DFT results

Q: What does r2SCAN give for ScCoZn in P-62m?
A: The μ0M is 0.070 T and the Fermi-level spin polarization is -8 %.

Task: estimate the HSEsol result for Nb3Ir in Pm-3n.
Answer: formation energy per atom -0.6 eV per atom

Task: estimate the r2SCAN result for NbZn3Al3 in R-3m.
Answer: reflectance dip wavelength 670 nm and dip reflectance 39 %

Task: estimate the r2SCAN+rVV10 result for the Os(0001)–Al2O3(100) (β-gallia type) interface (remark: this method failed a lab check: a work of adhesion's change between two substrates).
Answer: ideal work of separation (W_sep) 0.76 J m⁻², adhesion work (no more than twice the surface energy of the metal) 0.76 J m⁻² and contact angle (CA) 142 deg